Computed values

At the r2SCAN+rVV10 level, Cs2AgYBr6 (space group Fm-3m) shows a formation energy relative to the convex hull of 0.0 meV atom⁻¹, an energy of cohesion of 3.62 eV atom⁻¹ and a mass per unit volume of 4.51 g/cm^3. According to r2SCAN, In3Sn3Bi (space group P-1) has a DOS at the Fermi level of 0.48 per eV per atom. At the r2SCAN+rVV10 level, ordered Cs0.75K0.25I (space group No. 65) shows a density of states effective mass for electrons of 0.35 m_e, a N_c at room temperature of 5.3e+18 cm^-3, an E_CB2 − E_CB1 of 0.28 eV, a valence-band hole effective mass of 2.4 m_e, a density of states effective mass of holes of 6.0 m_e and a 300 K effective density of valence-band states N_V of 3.7e+20 cm^-3. At the HSE06 level, CdGa4P4S (space group No. 8) shows a volume per atom of 21.3 Å^3/atom. At the r2SCAN level, Y3Ir7Ga2 (space group No. 166) shows an unscreened Drude plasma energy of 2.10 eV, a smallest principal value of unscreened ħω_p of 2.03 eV, a lowest plasmon excitation energy of 13.75 eV, a Q_LSP (−ε′/ε″) at 633 nm of 0.29, a fraction of incident sunlight absorbed by an opaque specimen of 37 % and a visible light transmission (VLT) through a 10 nm film of 17 %. According to r2SCAN, Pd6Pt2Sb (space group No. 71) has a volume-normalised absorption cross-section of a small spherical particle in water over 400–700 nm of 16 μm²/μm³ and a volume-normalised absorption cross-section of a small spherical particle in water over 700–1350 nm of 3.8 μm²/μm³. According to MACE-MPA-0 (machine-learned potential), LaCuAl2Ga (space group I4mm) (+3% biaxial strain in the (001) plane, other dimensions held) (remark: without LO-TO splitting) has a highest phonon wavenumber at q = 0 (without LO–TO splitting) of 255 cm^-1. At the r2SCAN with HSE06 band edges level, a Zn interstitial (Zn(i)) in cubic diamond (C) shows a number of unpaired electrons in the +2 charge state of 0.00, a number of unpaired electrons in the +1 charge state of 1 and a number of unpaired electrons in the 0 charge state of 0.00. According to PET-MAD-S 1.6 (machine-learned potential), ZrGe5P8 (space group I-4) has a lowest zone-centre optic mode frequency (negative when imaginary) of -56.11 cm^-1. According to r2SCAN, BaNiIn2 (space group No. 63) (remark: metallic, and in good metals electrons carry most of the heat) has a K/G of 1.92, a longitudinal speed of sound of 3.42 km/s, a sound velocity v_T (shear mode) of 1.90 km/s, a v_m of 2.11 km/s, a Debye temperature θ_D of 213 K and an amorphous limit of the lattice thermal conductivity of 0.46 W/mK. According to r2SCAN, BaCuIn4 (space group No. 51) has a 5p-projected electron count per Ba site in the occupied bands of 5.9, an occupied Ba 5p band center relative to the Fermi level of -14.33 eV, a 3d-projected electron count per Cu site in the occupied bands of 9.7, an occupied Cu 3d band center relative to the Fermi level of -3.50 eV, a 5s-projected electron count per In site in the occupied bands of 1.3 and an occupied In 5s band center relative to the Fermi level of -5.24 eV. According to r2SCAN+rVV10, Cs2NbCl5F (space group I4mm) has a computed energy gap of 0.83 eV.